| Formula | Symmetry | Case | Method | Remark | Magnetization M [μ_B/atom] |
|---|---|---|---|---|---|
| hexagonal Mg2Mo3O8 | P63mc, No. 186 | - | r2SCAN+U | - | 0.00 |
| orthorhombic V2Pd2Pt | Immm, No. 71 | - | r2SCAN meta-GGA | - | 0.00 |
| orthorhombic HoSI | Pmmn, No. 59 | ultrathin sheet, 1-layer-thick film | BLYP+U+D3(BJ) | - | 1.33 |
| tetragonal PtGa2Te4 | I4/m, No. 87 | - | HSE06+D3 | - | 0.00 |
| triclinic Mg7CdAl8O8N8 | P1, No. 1 | - | HSE06 hybrid DFT | - | 0.00 |
| alpha-O | C2/m | at 4.5 GPa | rVV10 | - | 1.00 |
| orthorhombic VMnIrNi | Pmmm, No. 47 | - | DFT (PBEsol) | doubtful | 0.32 |
| hexagonal Mn6BSi2 | P-62m, No. 189 | FM ordering | rMS-RPBEl | - | 1.82 |
| trigonal KSc5As4Te2 | P-3m1, No. 164 | - | r2SCAN meta-GGA | - | 0.00 |
| NdPd2Sn2 | I4/mmm | -3% uniaxial strain along [100] | HSEsol | - | 0.63 |
| monoclinic MoRhPd4 | P2/m, No. 10 | - | r2SCAN meta-GGA | - | 0.02 |
| trigonal K3AgMn2Cl9 | P-3m1, No. 164 | - | r2SCAN+U+rVV10 | - | 0.60 |